According to DFT-HSE06, In4Te3 [No. 166] has an electronic density of states near the Fermi level (within about 0.2 eV) of 0.434 states/eV per atom.